Computed values

When orthorhombic intermetallic Fe$_{6}$Co$_{5}$Ni (Immm) is calculated with DFT (PBEsol), the unit-cell volume (24 atoms) is 263.6 Å³ and the volume per atom is 10.98 Å³. When rhombohedral manganese tin chloride Mn$_{3}$SnCl$_{8}$ (R-3m) is calculated with r²SCAN+U+rVV10, the volume of the conventional unit cell (hexagonal axes) is 886.0 Å³ and the number of atoms in the cell is 36.